Crystal	Symmetry	System	Method	Remark	Result
W2As3	C2/m	neutral W vacancy, Wyckoff 4i, x = 0.25, y = 0, z = 0.13, tungsten-rich growth	DFT-r2SCAN	-	defect formation energy without geometry optimisation 2.06 eV; variation of the total magnetic moment 0.0 Bohr magnetons
cubic perovskite SnBaO3	-	neutral Ba vacancy, barium chemical potential at its upper limit	DFT-r2SCAN	-	defect formation energy without geometry optimisation 10.76 eV
YbIn3	Pm-3m	neutral Yb vacancy, Yb-rich	DFT-r2SCAN	-	defect formation energy without geometry optimisation 2.45 eV; variation of the total magnetic moment 0.0 Bohr magnetons
Mo3La2O12	P-421m	neutral O vacancy, Wyckoff position 8f (0.01, 0.77, 0.7), in the O-rich limit	DFT-r2SCAN	-	defect formation energy without geometry optimisation 5.47 eV; variation of the total magnetic moment 0.0 Bohr magnetons
Ag3AsS4	I-42m	neutral Ag vacancy, 4d position, fractional coordinates 0, 0.5, 0.25, Ag-rich chemical potential	DFT-r2SCAN	-	defect formation energy without geometry optimisation 1.17 eV
Cu2HgSnS4	I-42m	neutral S vacancy, S-rich	DFT-r2SCAN	-	defect formation energy without geometry optimisation 2.69 eV; variation of the total magnetic moment 0.0 Bohr magnetons
Hf3P2	Pnma	neutral Hf vacancy, Wyckoff 4c, x = 0.37, y = 0.25, z = 0.07, hafnium-rich	DFT-r2SCAN	-	defect formation energy without geometry optimisation 2.44 eV
YVO8Se2	Aem2	neutral O vacancy, Wyckoff 4c, x = 0.47, y = 0.25, z = 0.47, oxygen-rich	DFT-r2SCAN	Another defect let the crystal relax to a form that is 11 meV per atom lower, so the crystal is unstable at 0 K, and these numbers are for the undistorted form	defect formation energy without geometry optimisation 4.10 eV; variation of the total magnetic moment 2 Bohr magnetons
Al2ZnO4 spinel	Fd-3m	neutral Zn vacancy, zinc chemical potential at its upper limit	DFT-r2SCAN	-	defect formation energy without geometry optimisation 7.64 eV; variation of the total magnetic moment 2 Bohr magnetons
WO3	P4/nmm	neutral O vacancy, Wyckoff 2c, x = 0.25, y = 0.25, z = 0.51, oxygen-rich	DFT-r2SCAN	Another defect let the crystal relax to a form that is 6 meV per atom lower, so the crystal is unstable at 0 K, and these numbers are for the undistorted form	defect formation energy without geometry optimisation 5.01 eV; variation of the total magnetic moment 0.0 Bohr magnetons
lacunar spinel Mo4GaS8	F-43m	neutral S vacancy, Wyckoff 16e, x = 0.14, y = 0.14, z = 0.14, sulfur-rich growth conditions	DFT-r2SCAN	-	defect formation energy without geometry optimisation 3.77 eV; variation of the total magnetic moment 0.0 Bohr magnetons
Ga2GeO4	Ama2	neutral Ga vacancy, gallium chemical potential at its upper limit	DFT-r2SCAN	-	defect formation energy without geometry optimisation 9.46 eV
Fe4Ca2KAs4F2	I4/mmm	neutral F vacancy, fluorine chemical potential at its upper limit	DFT-r2SCAN	Another defect let the crystal relax to a form that is 2 meV per atom lower, so the crystal may be unstable, though in a metal so small a gain may come from the sampling of k-points	defect formation energy without geometry optimisation 6.54 eV; variation of the total magnetic moment 0.0 Bohr magnetons
A15 CoV3	-	neutral Co vacancy, cobalt chemical potential at its upper limit	DFT-r2SCAN	-	defect formation energy without geometry optimisation 3.87 eV; variation of the total magnetic moment 0.0 Bohr magnetons
BiZn2VO6	P-1	neutral V vacancy, V-rich	DFT-r2SCAN	-	defect formation energy without geometry optimisation 16.53 eV; variation of the total magnetic moment 1 Bohr magnetons
InNi2Sc2	P4/mbm	neutral Sc vacancy, scandium chemical potential at its upper limit	DFT-r2SCAN	ends as Ni on Sc's site beside a vacancy of Ni	defect formation energy without geometry optimisation 3.65 eV; variation of the total magnetic moment 0.0 Bohr magnetons
Cr5B2P	I4/mcm	neutral Cr vacancy, 16l site at (0.17, 0.67, 0.14), under Cr-rich conditions	DFT-r2SCAN	-	defect formation energy without geometry optimisation 1.73 eV; variation of the total magnetic moment -3 Bohr magnetons
Fe3SnGe2	P6/mmm	neutral Sn vacancy, Sn-rich	DFT-r2SCAN	-	defect formation energy without geometry optimisation 1.80 eV; variation of the total magnetic moment 0.4 Bohr magnetons
CuGeO3	R-3	neutral Ge vacancy, Ge-rich	DFT-r2SCAN	-	defect formation energy without geometry optimisation 11.22 eV
Pd5B2	C2/c	neutral B vacancy, B-rich	DFT-r2SCAN	-	defect formation energy without geometry optimisation 0.98 eV; variation of the total magnetic moment 0.0 Bohr magnetons
AlGa5Ti4	P4/m	neutral Ga vacancy, Wyckoff 1a, (x, y, z) = (0, 0, 0), Ga-rich chemical potentials	DFT-r2SCAN	-	defect formation energy without geometry optimisation 1.42 eV
A15 PtV3	Pm-3n	neutral vanadium vacancy, vanadium chemical potential at its upper limit	DFT-r2SCAN	-	defect formation energy without geometry optimisation 2.77 eV; variation of the total magnetic moment 2 Bohr magnetons
InBiBa4O8	Cmmm	neutral Bi vacancy, bismuth chemical potential at its upper limit	DFT-r2SCAN	-	defect formation energy without geometry optimisation 10.37 eV; variation of the total magnetic moment 1 Bohr magnetons
Ir2CaO6	P-31m	neutral O vacancy, oxygen chemical potential at its upper limit	DFT-r2SCAN	-	defect formation energy without geometry optimisation 3.42 eV; variation of the total magnetic moment 2 Bohr magnetons
CuAu-ordered Ga2SbAs	P-4m2	neutral Sb vacancy, Sb-rich	r2SCAN+rVV10	-	defect formation energy without geometry optimisation 3.47 eV
InGa2As3	Cc	neutral Ga vacancy, site 4a at 0.0 0.42 -0.0, Ga-rich	r2SCAN+rVV10	ends as As on Ga's site beside a vacancy of As	defect formation energy without geometry optimisation 3.99 eV
Ga3Co	P42/mnm	neutral Ga vacancy, Wyckoff 4c, x = 0, y = 0.5, z = 0, gallium-rich	DFT-r2SCAN	-	defect formation energy without geometry optimisation 1.40 eV; variation of the total magnetic moment 0.0 Bohr magnetons
ilmenite-type ZnGeO3	-	neutral O vacancy, oxygen chemical potential at its upper limit	DFT-r2SCAN	-	defect formation energy without geometry optimisation 5.27 eV; variation of the total magnetic moment 0.0 Bohr magnetons
Mo2N	I41/amd	neutral Mo vacancy, molybdenum chemical potential at its upper limit	DFT-r2SCAN	-	defect formation energy without geometry optimisation 1.36 eV; variation of the total magnetic moment 0.0 Bohr magnetons
Al2Ba3Ge2	Immm	neutral Ge vacancy, germanium chemical potential at its upper limit	DFT-r2SCAN	-	defect formation energy without geometry optimisation 2.83 eV
GaTi2	P63/mmc	neutral Ga vacancy, gallium chemical potential at its upper limit	DFT-r2SCAN	-	defect formation energy without geometry optimisation 3.91 eV; variation of the total magnetic moment -4.1 Bohr magnetons
Nd2CdGe2	P4/mbm	neutral Nd vacancy, Nd-rich	DFT-r2SCAN	-	defect formation energy without geometry optimisation 3.93 eV